Computed values

When Cu5Ge2Se7 (C2) is calculated with r²SCAN, the Cu–Se nearest-neighbor distance is 2.38 angstrom and the Ge–Se nearest-neighbor distance is 2.39 angstrom.

When zinc selenite (Pbca) is calculated with r²SCAN, the Se–O nearest-neighbor distance is 1.69 angstrom and the Zn–O nearest-neighbor distance is 1.97 angstrom.